DFT results

KEr2CuS4 (Cmcm, orthorhombic)
functional: r2SCAN shifted to the HSE06 gap
refractive index along the a axis at 589 nm: 2.51
b-axis refractive index at 589 nm: 2.43
index of refraction along c at a wavelength of 589 nm: 2.57

Ba2Zn2Si (C2/m, monoclinic)
functional: DFT (r2SCAN)
shear modulus G: 18.7 GPa
Young's modulus: 46.7 GPa
Poisson's ratio: 0.25
mass density: 4.72 g/cc
bulk modulus: 30.9 GPa
universal anisotropy index A^U: 0.27

BaScAgS2Se (Cmcm, orthorhombic)
functional: DFT (PBEsol)
lowest ω_opt(Γ) (< 0 if imaginary): 38.49 cm⁻¹

cubic ScF3
functional: DFT (PBE)
formation energy from the elements: -3.97 eV atom⁻¹
experiment: formation enthalpy -380 kcal/mol (298 K)

InGa7N8 (Cm, monoclinic), (110) slab, terminated by InGa over 2 N and, on the other side, terminated by 2 Ga over N
functional: DFT (r2SCAN)
γ_avg: 2.47 J m⁻²
mean tensile surface stress τ (in-plane average): 0.1 N/m

Ba2GaSn2 (C2/m, monoclinic)
functional: DFT (r2SCAN)
free-carrier plasma energy without interband screening: 1.56 eV
smallest principal Drude plasma energy ħω_p: 1.15 eV
lowest plasmon energy ħω_pl: 10.47 eV
absorptance averaged over the solar spectrum in the opaque limit: 52 %
T_vis of a 10 nm film: 22 %
spectral extent of optical hyperbolicity: 0.00 eV

KMo3Te3 (P63/m, hexagonal)
functional: r2SCAN+rVV10
N(EF): 0.12 per eV per atom

tetragonal SrHfO3 (I4/mcm, tetragonal), missing O atom, site 4a at 0 0 0.25
functional: DD-RSH-CAM
remark: further charges may be stable; The perfect crystal gains by a distortion that a defect or a carrier set off in another calculation, so it is probably unstable at 0 K, and these numbers are for the undistorted form
charge-state transition level (2+/+) referenced to the VBM: 4.36 eV
charge-state transition level (2+/+) under the CBM: 2.70 eV
charge-state transition level (+/0) referenced to the VBM: 5.11 eV
donor ionization energy (+/0): 1.95 eV

Pa2H2SeS (P-3m1, trigonal)
functional: DFT (r2SCAN)
Re εr at 633 nm wavelength: 0.50
imaginary permittivity ε″ at 633 nm: 5.7

Cs2MgVCl6 (P-3m1, trigonal)
functional: r2SCAN+U+rVV10
total magnetic moment per atom: 0.00 μB/atom

Y2Ru2Si2B (C2/m)
functional: DFT (r2SCAN)
stiffness coefficient c46: -9.1 GPa

AgGeBO4 (I-4, tetragonal)
functional: DFT (r2SCAN)
max. EO coefficient rij: 1.33 pm/V
largest product of the cubed refractive index and the Pockels coefficient: 8.19 pm/V
maximum n³r/ε with ε along the applied field: 1.10 pm/V

Sr2Ir12Si7 (P-6, hexagonal)
functional: DFT (r2SCAN)
ρλ product along the least favorable axis: 75.1 ×10⁻¹⁶ Ω m²

Sr2FeReO6 (C2/m, monoclinic)
functional: r2SCAN+U
shortest Re–O distance: 1.90 Å
shortest Fe–O distance: 2.02 Å
shortest Sr–O distance: 2.60 Å

NbCuTe2 (P21/m, monoclinic), (010) slab, 5.7 Å film
functional: hybrid DFT (HSE06)
calculated band-gap energy: 0.76 eV

In0.5Al0.5As0.75Sb0.25/In0.625Al0.375As0.75Sb0.25 on InAs0.4375P0.5625(001)
functional: HSE06 + spin-orbit coupling
conduction band step from In0.5Al0.5As0.75Sb0.25 to In0.625Al0.375As0.75Sb0.25: -0.166 eV
valence band step from In0.625Al0.375As0.75Sb0.25 to In0.5Al0.5As0.75Sb0.25: -0.142 eV
calculated energy gap of In0.5Al0.5As0.75Sb0.25: 1.097 eV
calculated energy gap of In0.625Al0.375As0.75Sb0.25: 0.789 eV

C12H14BrCuN2 (P-1, triclinic)
functional: r2SCAN+rVV10
K/μ: 2.73
longitudinal sound velocity: 3.28 km/s
speed of sound (transverse waves): 1.63 km/s
mean sound velocity vm: 1.82 km/s
Debye temperature θD: 254 K
minimum lattice thermal conductivity: 0.80 W m⁻¹ K⁻¹

Sc2Rh5B2P (P4/mbm, tetragonal)
functional: DFT (r2SCAN)
interband ε2 at 3 eV: 16
interband ε2 at 5 eV: 13

MgFe4(PO4)4 (P1, triclinic)
functional: r2SCAN+U shifted to the HSE06 gap
refractive index n (λ → ∞): 1.70
high-frequency dielectric constant ε∞: 2.88
refractive index at 589 nm: 1.70
birefringence Δn at long wavelengths: 0.035
birefringence at 589 nm: 0.095
lowest photon energy with direct absorption coefficient α_dir ≥ 1 μm⁻¹: 2.01 eV

Y2ZnPd3 (R-3m, rhombohedral)
functional: hybrid DFT (HSE06)
incompressibility: 107 GPa

BaAs2O4 (R-3m, rhombohedral)
functional: rMGGAC
harmonic mean of the directional hole effective masses: 1.007 m0

C15H20O4S (P-1, triclinic)
functional: r2SCAN + spin-orbit coupling
SOC-induced valence-band spin splitting: 0.00 meV
valence-band spin-splitting coefficient α: 0.00 eV Å
energy separation of the spin-split conduction bands: 0.00 meV
SOC-induced spin-splitting parameter α (conduction band): 0.00 eV Å

Nb3VMo2Si4 (Amm2, orthorhombic)
functional: PET-MAD-S 1.6 (machine-learned potential)
G_VRH: 99.69 GPa
Young's modulus E in the Hill approximation: 252.2 GPa
highest Γ-point phonon frequency of the simulation cell: 444.6 cm⁻¹
formation energy referenced to the P4/mbm phases of Nb2MoSi2 and V2MoSi2: 9.251 meV/atom
Voigt-Reuss-Hill Poisson ratio ν_VRH: 0.265
polycrystalline longitudinal sound velocity: 6.646 km/s

Si2Te (Cmcm), holes
functional: HSE06 + spin-orbit coupling
Seebeck coefficient at 300 K and a carrier concentration of 1e+19 cm⁻³: 132 μV/K
Seebeck coefficient at 300 K and a carrier concentration of 1e+20 cm⁻³: 76 μV/K